First-principles data

r2SCAN + spin-orbit coupling predicts that holes in S3SeZn4 (P-43m) has a thermoelectric power at 900 K and a carrier density of 1e+18 cm⁻³ of 726 μV K⁻¹, a thermoelectric power at 900 K and a carrier density of 1e+19 cm⁻³ of 528 μV K⁻¹, a thermoelectric power at 900 K and a carrier density of 1e+20 cm⁻³ of 334 μV K⁻¹ and a thermoelectric power at 900 K and a carrier density of 1e+21 cm⁻³ of 160 μV K⁻¹.
r2SCAN + spin-orbit coupling predicts that electron transport in zinc-blende gallium mononitride has a thermoelectric power at 900 K and a carrier density of 1e+18 cm⁻³ of -418 μV K⁻¹, a thermoelectric power at 900 K and a carrier density of 1e+19 cm⁻³ of -227 μV K⁻¹ and a thermoelectric power at 900 K and a carrier density of 1e+20 cm⁻³ of -82 μV K⁻¹.
r2SCAN + spin-orbit coupling gives electrons in GaPO3S (P1) a thermoelectric power at 900 K and a carrier density of 1e+18 cm⁻³ of -552 μV K⁻¹, a thermoelectric power at 900 K and a carrier density of 1e+19 cm⁻³ of -355 μV K⁻¹ and a thermoelectric power at 900 K and a carrier density of 1e+20 cm⁻³ of -171 μV K⁻¹.
r2SCAN + spin-orbit coupling predicts that holes in BaSrMgP2 (Cmc21) has a thermoelectric power at 900 K and a carrier density of 1e+18 cm⁻³ of 694 μV K⁻¹, a thermoelectric power at 900 K and a carrier density of 1e+19 cm⁻³ of 499 μV K⁻¹, a thermoelectric power at 900 K and a carrier density of 1e+20 cm⁻³ of 304 μV K⁻¹ and a thermoelectric power at 900 K and a carrier density of 1e+21 cm⁻³ of 130 μV K⁻¹.